At the r2SCAN with HSE06 band edges level, the VPd3–CdS(10-10) interface (remark: this method failed its lab check) shows an electron Schottky barrier of 0.24 eV and a hole Schottky barrier of 1.92 eV.

According to DFT (r2SCAN), calcium gallium sulfide (Fddd) has a hull distance of 0.0 meV atom⁻¹, a cohesive energy Ec of 4.12 eV atom⁻¹ and a mass density of 3.31 g/cm3.

At the r2SCAN+rVV10 with HSE06 band edges level, C2/m In2Ge2O7(110) on P42/mnm TiO2(100) shows a valence band lineup (In2Ge2O7 measured from TiO2) of -0.653 eV and a conduction band lineup (In2Ge2O7 measured from TiO2) of -0.150 eV.

According to r2SCAN+rVV10, KHg2AuBr8 (P-1) has a Br 4p orbital occupancy per atom of 5.4 and a normalized first moment of the occupied Br 4p projected density of states about the VBM of -1.55 eV.

At the DFT (r2SCAN) level, Mg3CoRh2Sn3 (P-62m) (remark: metallic, and in good metals electrons carry most of the heat) shows a bulk-to-shear modulus ratio of 2.25, a speed of longitudinal sound waves of 4.74 km s⁻¹, a transverse speed of sound of 2.51 km s⁻¹, an average speed of sound of 2.80 km s⁻¹, a Debye temp. of 321 K and a minimal lattice thermal conductivity (k_min) of 0.81 W/m·K.

At the DFT (r2SCAN) level, Y2ScZrN4 (P2/m) shows a plasma frequency of 4.96 eV, an RMS Fermi velocity of 9.12 ×10⁵ m/s, a ρλ of 18.3 ×10⁻¹⁶ Ω m², a minimum unscreened plasma frequency of 4.78 eV, a highest plasma frequency ωp in any direction of 5.09 eV and a ρλ product along the best axis of 17.7 ×10⁻¹⁶ Ω m².

At the r2SCAN+rVV10 level, the (10-10) surface of Sc2Co3Ga (P63/mmc) (12.9 Å film) (remark: doubtful: it includes the strain energy of another functional's geometry) shows a surface energy of 2.14 J/m2.

At the hybrid DFT (HSE06) level, TiMo2Ga9 (Fmmm) shows a min. optical phonon freq. at Γ (imag. as negative) of 78.54 cm-1.